Simulation summary

compound  symmetry  theory  remark  result
SiN1.174 glass (ρ = 3.144 g/cm³)  -  r2SCAN+rVV10  a learned potential made the glass  Young's modulus 276 GPa; mean bond length 1.779 Å; formation energy -0.972 eV/atom; pressure 1.7 GPa
Si:H glass (55 at.% Si and 45 at.% H, ρ = 1.650 g/cm³)  -  r2SCAN+rVV10  a learned potential made the glass  Young's modulus 37.411 GPa; mean coordination 3.979; mean bond length 2.349 Å; formation energy 0.157 eV/atom; pressure -0.035 GPa
SiC0.806N0.972 glass (ρ = 2.756 g/cm³)  -  r2SCAN+rVV10  a learned potential made the glass  Young's modulus 241 GPa; mean coordination 3.42; mean bond length 1.738 Å; formation energy -0.395 eV/atom; pressure -3.3 GPa
boron-carbon glass (55 at.% B and 45 at.% C, ρ = 1.719 g/cm³)  -  r2SCAN+rVV10  a learned potential made the glass  Young's modulus 160.072 GPa; mean coordination 3.803; mean bond length 1.630 Å; formation energy 0.424 eV/atom; pressure -4.061 GPa
Si:H glass (76 at.% Si and 24 at.% H, ρ = 2.129 g/cm³)  -  r2SCAN+rVV10  a learned potential made the glass  Young's modulus 89.460 GPa; mean coordination 4.000; mean bond length 2.348 Å; formation energy 0.228 eV/atom; pressure 1.209 GPa
NbSiSb  P4/nmm  r2SCAN meta-GGA  -  Young's modulus 257 GPa
SiB0.562 glass (ρ = 1.977 g/cm³)  -  r2SCAN+rVV10  a learned potential made the glass  Young's modulus 102.418 GPa; mean coordination 4.420; mean bond length 2.143 Å; formation energy 0.405 eV/atom; pressure -5.110 GPa
SiB2.704 glass (ρ = 2.419 g/cm³)  -  r2SCAN+rVV10  a learned potential made the glass  Young's modulus 225.443 GPa; mean coordination 5.367; mean bond length 1.918 Å; formation energy 0.263 eV/atom; pressure -3.047 GPa
amorphous Si93O7 at 2.329 g/cm³  -  r2SCAN+rVV10  a learned potential made the glass  Young's modulus 113.564 GPa; mean coordination 3.853; mean bond length 2.302 Å; formation energy -0.032 eV/atom; pressure 0.721 GPa
BN:H glass (60 at.% B, 33 at.% N and 7 at.% H, ρ = 2.142 g/cm³)  -  r2SCAN+rVV10  a learned potential made the glass  Young's modulus 196.557 GPa; mean coordination 3.794; mean bond length 1.591 Å; formation energy -0.549 eV/atom; pressure 0.689 GPa
SiC1.103N0.462 glass (ρ = 2.708 g/cm³)  -  r2SCAN+rVV10  a learned potential made the glass  Young's modulus 249.718 GPa; mean coordination 3.560; mean bond length 1.800 Å; formation energy -0.008 eV/atom; pressure -3.768 GPa
SrPd2GeSb  P4/nmm  r2SCAN meta-GGA  -  Young's modulus 73.0 GPa; Poisson ratio 0.36; density 7.63 g/cm³; hydrostatic bulk modulus 87.6 GPa